DFT-r2SCAN gives a dilute Y dopant in Zr<sub>3</sub>InN (Cmcm, no. 63) a heat of solution of Y of -0.12 eV, a heat of solution of Y at saturation of 0.48 eV and a change of volume by one atom of Y of 5.4 Å³.